{"compound": "MoTeSe", "space_group": "Cm", "method": "rVV10", "compression modulus [GPa]": 43}
{"compound": "Rh₅Nb₂Zr", "space_group": "Pbam", "method": "r2SCAN", "Zr-4d N(EF) per eV per Zr atom": 0.87, "Nb-4d N(EF) per eV per Nb atom": 0.85, "Rh-4d N(EF) per eV per Rh atom": 0.47}